- Li-Y-Sn compound LiYSn (P-62m): r²SCAN cell volume V 214.1 Å³, number of atoms in the cell 9, volume per atom 23.79 Å³
- Nb2PdS4SeTe (Cm): r²SCAN+D3(BJ) cell volume V 378.0 Å³, number of atoms in the cell 18, volume per atom 21.00 Å³
- monoclinic IrO3Sr: r²SCAN cell volume V (Z = 12) 762.0 Å³
- MnPd3Ge2 (Pnma): r²SCAN unit cell volume (24 atoms) 361.2 Å³, volume per atom 15.05 Å³
- I2LiN2Sc (P21/c): PBE unit cell volume (12 atoms) 348.2 Å³
- SnSi3Ge2N8 (Pm): r²SCAN unit cell volume (14 atoms) 167.6 Å³, volume per atom 11.97 Å³
- Cr5Si3 (chromium silicide) (I4/mcm): revTPSS unit cell volume 367.0 Å³, number of atoms in the cell 32, volume per atom 11.47 Å³
- ordered Zr0.5Hf0.5O2 (P-4m2): MACE-MPA-0 (machine-learned potential) unit cell volume 69.21 Å³, number of atoms in the cell 6
- La-Co-Cu-Ag compound LaCo2Cu2Ag (Cmmm): r²SCAN volume of the conventional unit cell (12 atoms) 194.4 Å³
- CdSSeZn (R3m): MACE-MPA-0+D3(BJ) (machine-learned potential) cell volume V (hexagonal axes) 288.4 Å³, number of formula units Z 3
- Ba2PtO3 (barium platinum oxide) (Immm): r²SCAN+rVV10 unit-cell volume 208.9 Å³, number of formula units Z 2
- CdI2-type hafnium ditelluride: rev-vdW-DF2 unit-cell volume 92.67 Å³, number of atoms in the cell 3
- CaTiIr2Ge (calcium titanium iridium germanide) (I-4m2): r²SCAN unit cell volume (Z = 2) 184.8 Å³
- KNaNb2S6 (potassium sodium niobium sulfide) (Cm): r²SCAN unit cell volume 464.6 Å³, number of atoms in the cell 20
- Zr2As (P4/nmm): r²SCAN unit cell volume (Z = 2) 119.0 Å³
- ordered Ge0.375Si0.625 (R3m): optPBE-vdW volume of the conventional unit cell (hexagonal axes) 521.5 Å³, number of atoms in the cell 24, volume per atom 21.73 Å³
- CdO (cadmium(II) oxide) (Fm-3m): PET-OMat (a learned potential that was trained on PBE), at its own relaxed structure and not DFT's unit cell volume 109.5 Å³, number of formula units Z 4
- Ba2CoNbO6 (R-3m): r²SCAN volume of the conventional unit cell (hexagonal axes, Z = 6) 795.6 Å³
- O9P2Ti2 (P-1): r²SCAN unit cell volume (26 atoms) 397.0 Å³
- CPRu2Y (Cmcm): r²SCAN unit-cell volume 291.2 Å³, number of atoms in the cell 20
- HgIn4SSb4 (R3m): r²SCAN volume of the conventional unit cell (hexagonal axes, 30 atoms) 1008 Å³
- CuNbMo2Se6 (copper niobium molybdenum selenide) (Cmc21): HSE06 unit cell volume 814.0 Å³, number of atoms in the cell 40
- CGePbSn (P3m1): PET-OMat-S (machine-learned potential) conventional cell volume (4 atoms) 93.27 Å³, volume per atom 23.32 Å³
- In6N5As (P31m): GFN1-xTB (tight binding) unit-cell volume (12 atoms) 221.5 Å³, volume per atom 18.46 Å³
- CoAg (R-3m): PBEsol conventional cell volume (hexagonal axes) 82.27 Å³, number of atoms in the cell 6
- AgFr3Na2PSb (R3m): PET-MAD-S 1.6 (machine-learned potential) volume of the unit cell (hexagonal axes, Z = 3) 877.1 Å³
- rocksalt silver(I) bromide: HSE06 conventional cell volume (Z = 4) 198.8 Å³, volume per atom 24.85 Å³
- Sr5Ge7 (strontium germanide) (P-62m): r²SCAN volume of the unit cell 328.9 Å³, number of atoms in the cell 12, volume per atom 27.41 Å³
- Sc2SnSb2S8 (C2/m): HSE06+D3 unit cell volume 629.7 Å³, number of formula units Z 2, volume per atom 24.22 Å³
- Cs3Sb (caesium antimonide) (P63/mmc): LDA unit cell volume (Z = 2) 394.4 Å³, volume per atom 49.30 Å³
- AgCrZrSe4 (silver chromium zirconium selenide) (P2/m): SevenNet-l3i5 (machine-learned potential) unit cell volume 166.5 Å³, number of formula units Z 1, volume per atom 23.78 Å³
- AsNiO6Ti (P-31c): r²SCAN+U unit-cell volume (18 atoms) 181.4 Å³